When Rb5Co2O7 (#64) is calculated with r2SCAN+U, the cell volume (56 atoms) is 1131 Å³ and the volume per atom is 20.20 Å³.
When CsKTe (#216) is calculated with r2SCAN+D4, the cell volume (Z = 4) is 638.0 Å³.
When Co5Pt3Ni2 (#123) is calculated with PET-OMat-S (machine-learned potential), the cell volume (Z = 1) is 124.2 Å³.
We ran hybrid DFT (HSE06) on CuBe2GaTe4 (#82) and found that its cell volume is 396.6 Å³ and its number of atoms in the cell is 16.
When HfZrSi2O8 (#47) is calculated with PET-OMat-S (machine-learned potential), the cell volume is 128.5 Å³, the number of formula units Z is 1 and the volume per atom is 10.70 Å³.
When BaSr3Zn2 (#99) is calculated with BEEF-vdW, the cell volume (6 atoms) is 238.4 Å³.
We ran DFT-PBEsol on LiMnN (#31) and found that its cell volume is 56.69 Å³ and its number of formula units Z is 2.
We ran r2SCAN+U+rVV10 on V6O13 (#12) and found that its cell volume (38 atoms) is 431.7 Å³.